| compound | space group | method | result |
|---|---|---|---|
| Ga<sub>2</sub>(SO<sub>4</sub>)(TeO<sub>3</sub>)(OH)<sub>2</sub> | #11 | r2SCAN+rVV10 | hole density of states mass 13 m_e; effective density of valence states at 300 K 1.2e+21 per cm³; distance to the next valence band 0.00 eV |
| Hg<sub>2</sub>ReBr<sub>8</sub> | #12 | r2SCAN+rVV10 | hole density of states mass 5.3 m_e; effective density of valence states at 300 K 3e+20 per cm³; distance to the next valence band of its spin 0.23 eV |
| RbGeH | #11 | r2SCAN+rVV10 | hole density of states mass 2.1 m_e; effective density of valence states at 300 K 7.8e+19 per cm³; distance to the next valence band 0.64 eV |
| NaSb<sub>3</sub>O<sub>4</sub>Cl<sub>2</sub> | #38 | r2SCAN meta-GGA | hole density of states mass 2.1 m_e; effective density of valence states at 300 K 7.7e+19 per cm³; distance to the next valence band 0.54 eV |